With PBE, we obtain for MoCr$_{2}$C$_{2}$N in R-3m a volume of the conventional unit cell (hexagonal axes, 18 atoms) of 161.1 Å³ and a volume per atom of 8.950 Å³.